DFT results

At the GGA-PBEsol level, Sn3Ge3N8 (space group R3) shows a cell volume (hexagonal axes) of 552.8 Å³ and a number of formula units Z of 3.
According to r²SCAN, rhombohedral V2TaC2 (space group R-3m, rhombohedral) has a cell volume (hexagonal axes, Z = 3) of 166.0 Å³ and a volume per atom of 11.07 Å³.
According to GGA-PBEsol, orthorhombic Hg4Ca2Ba (space group Immm, orthorhombic) has a cell volume (14 atoms) of 397.8 Å³.
At the GAM level, cubic InCoMn2 (space group F-43m, cubic) (remark: doubtful) shows a cell volume of 253.9 Å³ and a number of atoms in the cell of 16.
According to GGA-PBEsol, monoclinic InScY4N6 (space group Pm, monoclinic) has a cell volume of 162.6 Å³, a number of formula units Z of 1 and a volume per atom of 13.55 Å³.
At the GGA-PBEsol level, Ba26TmO26N (space group Fm-3m) shows a cell volume of 4404 Å³ and a number of formula units Z of 4.
At the WC level, tetragonal PtRu2Nb (space group P4/mmm, tetragonal) shows a cell volume of 58.43 Å³ and a number of formula units Z of 1.
According to LDA, Li2MgNb2O7 (space group I4/mmm) has a cell volume of 267.3 Å³ and a number of formula units Z of 2.